Simulation summary

- magnesium zirconium nitride MgZr2N (R-3m), (10-11) surface, top layer Mg, then Zr and, on the other side, top layer Zr, then N: DFT (r2SCAN) average surface formation energy 1.73 J m⁻², directionally averaged mean tensile surface stress f 1.6 N/m
- AgCoPO4 (P-1), (011) surface, ending in O over O and AgCoP: r2SCAN+U average surface formation energy 0.64 J m⁻², E_CBM − ESS (lowest unoccupied surface state) 0.19 eV, directionally averaged mean tensile surface stress f 1.9 N/m
- Fe6AlSi (P4/mmm), (001) surface, ending in 2 Fe over FeSi and, on the other side, ending in FeAl over 2 Fe: DFT (r2SCAN) average surface formation energy 2.34 J m⁻², directionally averaged mean tensile surface stress f 2.1 N/m
- Ti3B4 (Immm), (101) surface, ending in half a plane of B over Ti and B and, on the other side, ending in half a plane of B over Ti: DFT (r2SCAN) average surface formation energy 3.80 J m⁻², directionally averaged mean tensile surface stress f 2.8 N/m
- Ag2AlBO4(123) surface (I-4), top layer O, then Ag (out of AgO) and Ag and, on the other side, top layer O (out of AgO), then O, BO, Al and Ag: DFT (r2SCAN) average surface formation energy 0.73 J m⁻², filled surface-state level above Ev 0.29 eV, directionally averaged mean tensile surface stress f 0.9 N/m
- MnFeSi2 (P21), (001) surface, ending in Fe over Si and, on the other side, ending in MnSi over MnSi: DFT (r2SCAN) average surface formation energy 1.89 J m⁻², directionally averaged mean tensile surface stress f 1.3 N/m
- intermetallic Sr2Mg17(10-11) surface (P6_3/mmc), top layer 3 Mg, then Sr and, on the other side, top layer Sr, then 2 Mg: DFT (r2SCAN) average surface formation energy 0.77 J m⁻², directionally averaged mean tensile surface stress f 0.3 N/m
- intermetallic Ti4Cr3Mn5(100) surface (Amm2), top layer 3 Mn, then Ti and, on the other side, top layer Ti, then Cr, Ti and CrMn2: DFT (r2SCAN) average surface formation energy 2.37 J m⁻², directionally averaged mean tensile surface stress f -1.0 N/m